Simulation summary

| compound | symmetry | case | functional | (+1/0) defect level above the top of the valence band [eV] | (+1/0) defect level below the bottom of the conduction band [eV] | (-1/-2) defect level above the top of the valence band [eV] | (-1/-2) defect level below the bottom of the conduction band [eV] |
|---|---|---|---|---|---|---|---|
| BaTe | P63/mmc | Ba vacancy | r2SCAN+rVV10 with HSE06 band edges | 0.12 | 1.89 | 0.58 | 1.43 |